First-principles data

[r2SCAN+U] Mo4Fe4MnMg3O16 in Cm, monoclinic: magnetisation with non-collinear order allowed = 0.25 T, net magnetic moment per magnetic atom with unconstrained spin directions = 0.77 Bohr magnetons
[r2SCAN meta-GGA] Mn3ReN4 in P-43m: magnetisation with non-collinear order allowed = 0.00 T
[r2SCAN+rVV10] Mg9FeO12H2 in P3m1, trigonal: magnetisation with non-collinear order allowed = 0.00 T, net magnetic moment per magnetic atom with unconstrained spin directions = 0.00 Bohr magnetons
[r2SCAN+U] YCu3CrTc3O12 in R-3: magnetisation with non-collinear order allowed = 0.19 T, EFM − E_min (minimum over collinear and non-collinear orders) = 176 meV per magnetic atom